DFT results

When CaAg3 (space group Pm-3m) is calculated with DFT (r2SCAN) (remark: doubtful: it includes the strain energy of another functional's geometry), the energy of mixing from Ca and Ag in the Fm-3m structure is -113.1 meV/atom.